DFT results

Crystal & Space group & System & expt. & Functional & Remark & Result \\
\hline
V$_5$CrGe$_2$ & P$\bar{4}$m2, no. 115 & - & - & r²SCAN & - & volume 13.1 Å³ per atom \\
Hf$_{0.5}$Ti$_{0.5}$CuSn & P6$_3$mc, no. 186 & random solid solution & - & r²SCAN & - & mean nearest neighbour distances (Ti–Ti) 3.12 Å; mean nearest neighbour distances (Ti–Hf) 3.16 Å; mean nearest neighbour distances (Ti–Cu) 3.01 Å; mean nearest neighbour distances (Ti–Sn) 2.97 Å; mean nearest neighbour distances (Hf–Hf) 3.20 Å; mean nearest neighbour distances (Hf–Cu) 3.01 Å \\
C$_6$H$_{10}$N$_4$O & P$\bar{1}$, no. 2 & - & - & r²SCAN & - & computed smallest direct gap 4.299 eV \\
VS$_3$ & P2$_1$/m, no. 11 & - & - & r2SCAN+rVV10 & - & elastic constant (C46) 1.4 GPa \\
ScNbPt$_2$Sn$_2$ & Pmn2$_1$, no. 31 & - & - & r²SCAN & - & mean longitudinal polar phonon 26 meV \\
Rb$_2$SrCd$_2$O$_4$ & C2/m, no. 12 & - & - & r²SCAN & - & lowest optical phonon at the zone centre (negative if imaginary) 67.16 cm⁻¹; mean electronic relative permittivity 3.510; long-wavelength refractive index (mean over directions) 1.873 \\
SrAgP & P6$_3$/mmc, no. 194 & - & - & r²SCAN & - & bulk modulus 62 GPa \\
ZrTiPt2Si2 & P-4m2 & -2.4% biaxial strain in the (100) plane & - & r2SCAN+D3(BJ) & - & lowest optical phonon at the zone centre (negative if imaginary) 105.4 cm⁻¹ \\
ZrSiO$_4$ glass & - & W-for-Zr substitution, avg. over sites & - & HSE06 & this method missed its lab check; a learned potential made the glass; only 3 of 6 sites gave a value & vertical level above valence band (charge 0 to -1) 5.67 eV; vertical level below conduction band (charge 0 to -1) -0.09 eV \\
MnFeRh6 & P4/mmm & - & - & r²SCAN & - & interband ε2 (3 eV) 17; interband ε2 (5 eV) 4.8 \\
V$_2$AuS$_4$ & Imm2, no. 44 & - & - & PET-OMAD-S (machine-learned potential) & - & shear modulus (Hill average) 31.91 GPa; Young's modulus (Hill average) 83.84 GPa; Poisson's ratio (Hill average) 0.314; longitudinal speed of sound in a polycrystal 4.587 km/s; transverse speed of sound in a polycrystal 2.389 km/s; elastic Debye temperature 303.0 K \\
half-Heusler TiCoSb & F$\bar{4}$3m, no. 216 & - & - & BLYP & - & spin moment of Ti 0.00 μB; spin moment of Co 0.00 μB \\
LaPd2Sb2 & P4/nmm & - & - & r²SCAN & - & states at the Fermi level per eV per atom of its element (La 5d) 0.43; states at the Fermi level per eV per atom of its element (La 4f) 0.097; states at the Fermi level per eV per atom of its element (Pd 4d) 0.22; states at the Fermi level per eV per atom of its element (Sb 5s) 0.028; states at the Fermi level per eV per atom of its element (Sb 5p) 0.31 \\
Rb2NaPaS4 & P2/m & - & - & r2SCAN+rVV10 & - & electron effective mass 9.00 electron masses \\
antifluorite K$_2$O & Fm$\bar{3}$m, no. 225 & - & a = 6.44 Å (fluorite, X-ray diffraction) & PBEsol & - & lattice constant a 6.336 Å \\
Sr$_2$Pt$_6$BC & P4mm, no. 99 & SL with (m, n) = (2, 2) & - & r²SCAN & - & volume 16.4 Å³ per atom \\
Cu2CdSiSe2S2 & C2 & holes & - & HSE06 + SOC & - & Seebeck coefficient at 900 K (doping 1e+18 per cm³) 746 μV/K; Seebeck coefficient at 900 K (doping 1e+19 per cm³) 549 μV/K; Seebeck coefficient at 900 K (doping 1e+20 per cm³) 356 μV/K; Seebeck coefficient at 900 K (doping 1e+21 per cm³) 187 μV/K \\
NaNd2OsO6 & P21/c & (11-3) surface, ending in O over 2 O, from the bulk band edges & - & HSE06 & 4f levels left out & surface electron affinity 3.09 eV \\
CsHgBr$_3$ & P3$_1$21, no. 152 & conduction-band electrons & - & r2SCAN + SOC & - & highest power factor over relaxation time (300 K) 3.0 ×10¹⁰ W/(m K² s); highest power factor over relaxation time (600 K) 8.4 ×10¹⁰ W/(m K² s); highest power factor over relaxation time (900 K) 16 ×10¹⁰ W/(m K² s) \\
Ti$_4$WCu$_3$ & P4/mmm, no. 123 & -1.5% biaxial strain parallel to (100) & - & EAM (force field) & - & energy relative to the unstrained cell 2.581 meV/atom; mean in-plane stress, positive in tension -1.788 GPa \\
Cs2MgBr4 & I4/mmm & - & - & r2SCAN+rVV10 & - & mean Bader charge (Cs) 0.85 e; mean Bader charge (Mg) 1.72 e; mean Bader charge (Br) -0.85 e \\
Y$_2$LuF$_3$Br$_6$ & C2/m, no. 12 & - & - & vdW-DF & - & hole mass (harmonic mean over directions) 2.016 m_e; highest zone-centre vibration of the computed cell 475.0 cm⁻¹; energy of mixing from YFBr2 and LuFBr2 in the Immm structure -0.113 meV/atom \\
C$_{16}$H$_{15}$N$_3$O & P$\bar{1}$, no. 2 & - & - & r2SCAN+rVV10 & - & nearest neighbours (H–N) 1.01 Å; nearest neighbours (C–H) 1.08 Å; nearest neighbours (C–O) 1.25 Å; nearest neighbours (C–N) 1.34 Å; nearest neighbours (C–C) 1.38 Å \\
Sc$_3$RuGa$_3$ & C2/m, no. 12 & - & - & r²SCAN & - & field gradient Vzz (Ru) -8.39 ×10²¹ V/m²; field gradient's asymmetry (Ru) 0.80; quadrupole coupling size (Ru) 93.3 MHz; highest NQR line (Ru) 25.5 MHz \\